Calculated properties

At the DFT-HSE06 level, Dy2O2(SO4) in C2/c shows an optical permittivity ε_opt of 3.39, a RI of 1.84, a linear birefringence of 0.074, a below-bandgap Fresnel reflectance of 0.088 and an electronic dipole polarizability of 11.1 Å³ per formula unit. According to HSE06, on the structure from r2SCAN+U, monoclinic Ra2Mn(OH)6 in P21/c has an optical permittivity ε_opt of 3.00. At the DFT-r2SCAN level, monoclinic Ag2MgSiSe3S in Cm shows an optical permittivity ε_opt of 5.98, a phonon contribution to the static permittivity of 2.48, a RI of 2.45, a linear birefringence of 0.157, a below-bandgap Fresnel reflectance of 0.176 and an electronic dipole polarizability of 28.9 Å³ per formula unit. According to DFT-r2SCAN, Ca2Nb2O7 in P-1 has an optical permittivity ε_opt of 3.47, a phonon contribution to the static permittivity of 6.88, a RI of 1.86, a linear birefringence of 0.123, a below-bandgap Fresnel reflectance of 0.091 and an electronic dipole polarizability of 17.5 Å³ per formula unit. Experimentally, Ca2Nb2O7 (phase not stated) has a refractive index of 1.97 (single crystal, least principal value). At the r2SCAN+U and HSE06 level, monoclinic Ba3CoO4 in C2/c (remark: has imaginary modes) shows an optical permittivity ε_opt of 3.98, a RI of 1.99, a linear birefringence of 0.076, a below-bandgap Fresnel reflectance of 0.110, an electronic dipole polarizability of 17.7 Å³ per formula unit and a frequency of the highest polar LO mode of 624 cm-1. At the r2SCAN and HSE06 level, tetragonal K3ReClF6 in P4/mbm (remark: has imaginary modes) shows an optical permittivity ε_opt of 2.15, a RI of 1.47, a linear birefringence of 0.022, a below-bandgap Fresnel reflectance of 0.036, an electronic dipole polarizability of 13.3 Å³ per formula unit and a frequency of the highest polar LO mode of 576 cm-1. At the DFT-HSE06 level, tetragonal Y2Cu2O2SeS in P4mm shows an optical permittivity ε_opt of 6.20, a RI of 2.49, a linear birefringence of 0.185, a below-bandgap Fresnel reflectance of 0.182 and an electronic dipole polarizability of 19.1 Å³ per formula unit. At the DFT-HSE06 level, Ruddlesden-Popper Rb2CdCl4 shows an optical permittivity ε_opt of 2.62, a RI of 1.62, a linear birefringence of 0.017, a below-bandgap Fresnel reflectance of 0.056 and an electronic dipole polarizability of 18.1 Å³ per formula unit.